DFT results

K₂MgGeTe₄ [I-42m], element: K / r2SCAN+rVV10, harmonic / r2SCAN rms vibrational amplitude of K per Cartesian direction at 298 K 0.158 Å